[PBEsol] Al7Mn3 in P3m1: volume of the conventional unit cell (10 atoms) = 139.3 Å³
[r2SCAN] SrCuH3 in Pm-3m: conventional cell volume (Z = 1) = 52.40 Å³, volume per atom = 10.48 Å³
[revTPSS] RhHgPb4 in I422, tetragonal: unit-cell volume (Z = 2) = 293.8 Å³
[BLYP] platinum(II) sulfide in P42/mmc, tetragonal: cell volume (Z = 2) = 80.76 Å³
[r2SCAN] Ac2TiVS6 in P21/c, monoclinic: volume of the unit cell (20 atoms) = 441.8 Å³
[r2SCAN] Mn3Sn2 in R-3m, rhombohedral: volume of the conventional unit cell (hexagonal axes) = 564.3 Å³, number of formula units Z = 6
[PBE+U] Cr9Cu3O16 in C2, monoclinic: volume of the unit cell (Z = 2) = 608.7 Å³, volume per atom = 10.87 Å³
[PET-OMat-S (machine-learned potential)] CaY5Ag3 in Amm2: unit cell volume (Z = 2) = 502.6 Å³, volume per atom = 27.92 Å³
[r2SCAN] ordered In0.75Al0.125Ga0.125P in Amm2, orthorhombic: volume of the conventional unit cell = 644.8 Å³, number of atoms in the cell = 32
[r2SCAN] RuOF2 in C2221, orthorhombic: unit cell volume (16 atoms) = 183.8 Å³, volume per atom = 11.49 Å³
[PBEsol] Ta2Se3 in P21/m, monoclinic: volume of the conventional unit cell (Z = 2) = 193.6 Å³
[HSE06] LuO(IO3) in P21: unit cell volume = 173.6 Å³, number of formula units Z = 2
[HSE12] TiW2Al2 in P4/mbm, tetragonal: volume of the conventional unit cell (Z = 2) = 152.0 Å³, volume per atom = 15.20 Å³
[HSE06] Li5NbO5 in C2/m, monoclinic: unit cell volume (Z = 4) = 430.8 Å³
[LDA] ordered CuTe0.5Se0.5 in P3m1, trigonal: cell volume (12 atoms) = 243.9 Å³, volume per atom = 20.33 Å³
[PET-OMAD-S+D3(BJ) (machine-learned potential)] CsCl-type cesium bromide in Pm-3m, cubic: cell volume (2 atoms) = 71.06 Å³, volume per atom = 35.53 Å³
[HSE06] Tl2AgRhCl6 in Fm-3m, cubic: cell volume V = 1021 Å³, number of atoms in the cell = 40
[r2SCAN+rVV10] Ba6Al4(B6O13)(B6O14)(BO3)2 in P-1, triclinic: volume of the unit cell = 1409 Å³, number of formula units Z = 2, volume per atom = 12.36 Å³
[PBEsol] ordered ZrSi0.5Ge0.5O4 in Pmmm, orthorhombic: unit cell volume = 130.8 Å³, number of atoms in the cell = 12, volume per atom = 10.90 Å³
[PBE] half-Heusler TiNiGe in F-43m: unit-cell volume (Z = 4) = 181.8 Å³, volume per atom = 15.15 Å³
[MACE-MPA-0 (machine-learned potential)] VRu5 in Cmmm: volume of the unit cell (12 atoms) = 167.2 Å³
[PBEsol] Mg4Rh2Ag3 in P-3m1, trigonal: unit cell volume = 144.2 Å³, number of formula units Z = 1
[r2SCAN+D3(BJ)] tellurium-I: cell volume V (3 atoms) = 102.1 Å³
[r2SCAN] In3Ga2Sb3Te3 in Pmm2, orthorhombic: conventional cell volume = 377.6 Å³, number of formula units Z = 1